Computed values

With r2SCAN shifted to the HSE06 gap, we obtain for Sr3ScAl2O8 [C2/c] a computed onset above band gap of 0.22 eV, an onset of direct absorption at 10 per μm of 2.81 eV, a direct absorption at 589 nm of 0.00 per μm and an efficiency of an ideal solar cell 0.5 μm thick by direct absorption of 12.5 %.

With r2SCAN+rVV10 shifted to the HSE06 gap, we obtain for RbGaAs [C2/m] a computed onset above band gap of 0.39 eV, an onset of direct absorption at 10 per μm of 1.92 eV, a direct absorption at 589 nm of 13 per μm and an efficiency of an ideal solar cell 0.5 μm thick by direct absorption of 18.9 %.